First-principles data

InGaN2 (Pmc21), electron carriers by PBEsol on HSE06 bands => drift mobility at 300 K 2600 cm2/V·s, μ_w (300 K) 130 cm2/V·s, diffusion constant at 300 K 67 cm²/s, transport lifetime τ_tr at 300 K 220 fs, relative contribution of the acoustic branches to electrical resistivity (nearest 5%) 20, m*_cond(300 K) 0.14 m_0
InAlN2 (Pmc21), hole-type charge carriers by PBEsol on HSE06 bands + SOC => drift mobility at 300 K 43 cm2/V·s, μ_w (300 K) 110 cm2/V·s, diffusion constant at 300 K 1.1 cm²/s, transport lifetime τ_tr at 300 K 27 fs, relative contribution of the acoustic branches to electrical resistivity (nearest 5%) 25, m*_cond(300 K) 1.1 m_0